Calculated properties

compound  symmetry  method  remark  result
tetragonal In$_{5}$Pd$_{4}$Ni  P4/mmm, #123  DFT-r2SCAN  -  unit cell volume (Z = 1) 169.7 Å³
tetragonal ordered Hg$_{0.8}$Cd$_{0.2}$Te  I$\bar{4}$m2, #119  PET-OMAD-S (machine-learned potential)  -  unit cell volume (20 atoms) 691.4 Å³
monoclinic AlGaBAs$_{3}$  Cm, #8  HSE03  -  unit cell volume (12 atoms) 234.2 Å³
tetragonal RhMo$_{3}$V$_{4}$  P4/mmm, #123  DFT-r2SCAN  -  unit cell volume 113.6 Å³; number of atoms in the cell 8
rock-salt BaTe  Fm$\bar{3}$m, #225  MACE-MPA-0 (machine-learned potential)  -  unit cell volume (Z = 4) 355.3 Å³; volume per atom 44.41 Å³
rhombohedral CoFe$_{2}$Lu  R$\bar{3}$m, #166  DFT-r2SCAN  -  unit cell volume (hexagonal axes, Z = 9) 531.7 Å³
tetragonal Ca$_{2}$Ga$_{2}$SiO$_{8}$H$_{2}$  I$\bar{4}$2m, #121  r2SCAN+rVV10  -  unit cell volume (Z = 4) 703.2 Å³
orthorhombic In$_{2}$Al$_{2}$PAsSb$_{2}$  Amm2, #38  r2SCANh  -  unit cell volume 443.8 Å³; number of formula units Z 2
B20 CoSi  P2$_{1}$3, #198  revPBE+D3  -  unit cell volume 82.56 Å³; number of formula units Z 4
monoclinic ZnAs$_{2}$  -  DFT-HSE06  -  unit cell volume (Z = 8) 567.6 Å³; volume per atom 23.65 Å³
cubic double perovskite InAgCs$_{2}$Br$_{6}$  -  DFT-PBE  -  unit cell volume (Z = 4) 1409 Å³
tetragonal GaCu$_{2}$Mn  P4/mmm, #123  SevenNet-0 (machine-learned potential)  not the ground state  unit cell volume (Z = 1) 52.06 Å³
trigonal ordered Cd$_{0.75}$Hg$_{0.25}$S  P3m1, #156  PET-OMat-S (machine-learned potential)  -  unit cell volume 211.1 Å³; number of atoms in the cell 8
TaMo  Cmmm  PET-OMat-S (machine-learned potential)  -  unit cell volume 67.65 Å³; number of formula units Z 2
MgZn2O3  P3m1  PET-OMat-S (machine-learned potential)  -  unit cell volume (Z = 2) 148.2 Å³
tetragonal TiCaLi$_{2}$O$_{4}$  I$\bar{4}$2m, #121  PBEsol+D3(BJ)  -  unit cell volume 168.5 Å³; number of atoms in the cell 16; volume per atom 10.53 Å³